DFT results

| crystal | symmetry | theory | result |
|---|---|---|---|
| KLi2VS4 | Ama2 | r²SCAN+rVV10 shifted to the HSE06 gap | computed onset–gap separation (E_onset − E_gap) 0.20 eV; lowest photon energy with direct absorption coefficient α_dir ≥ 10 μm⁻¹ 2.99 eV; coefficient of direct absorption for 589 nm light 0.00 per μm; η_max of an ideal 0.5 μm thick solar cell (direct transitions only) 9.1 % |
| SrTi4O8 | P-1 | r²SCAN+U shifted to the HSE06 gap | computed onset–gap separation (E_onset − E_gap) 0.12 eV; lowest photon energy with direct absorption coefficient α_dir ≥ 10 μm⁻¹ 2.32 eV; coefficient of direct absorption for 589 nm light 6.4 per μm; η_max of an ideal 0.5 μm thick solar cell (direct transitions only) 24.1 % |
| La2Cu2O5 | C2/m | r²SCAN shifted to the HSE06 gap | computed onset–gap separation (E_onset − E_gap) 0.31 eV; lowest photon energy with direct absorption coefficient α_dir ≥ 10 μm⁻¹ 3.26 eV; coefficient of direct absorption for 589 nm light 0.00 per μm; η_max of an ideal 0.5 μm thick solar cell (direct transitions only) 2.2 % |
| AgMgGe2O6 | C2/c | r²SCAN shifted to the HSE06 gap | computed onset–gap separation (E_onset − E_gap) 0.02 eV; coefficient of direct absorption for 589 nm light 7.6 per μm; η_max of an ideal 0.5 μm thick solar cell (direct transitions only) 18.8 % |